{"formula": "HgCdTe₂", "sg": "#115", "case": "Cdᵢ center, in the growth that favours it most", "xc": "r2SCAN+rVV10 with HSE06 band edges", "remark": "further charges may be stable", "formation energy with Fermi level in mid gap [eV]": 0.79}
{"formula": "Sr₅CaAl₂O₈F₂", "sg": "#42", "case": "V_Sr center, site 8d at 0.17 0 0.34, in the growth that favours it most", "xc": "r2SCAN with HSE06 band edges", "remark": "further charges may be stable", "formation energy with Fermi level in mid gap [eV]": -0.76}
{"formula": "NdEr₃S₆", "sg": "#11", "case": "Mg_Er center, site 2e at 0.16 0.25 0.59, in the growth that favours it most", "xc": "r2SCAN with HSE06 band edges", "remark": "further charges may be stable", "formation energy with Fermi level in mid gap [eV]": 0.38}
{"formula": "KBH4", "sg": "P42/nmc", "case": "Sr on K's site, in equilibrium with the phases into which the crystal would decompose", "xc": "r2SCAN with HSE06 band edges", "formation energy with Fermi level in mid gap [eV]": 0.21}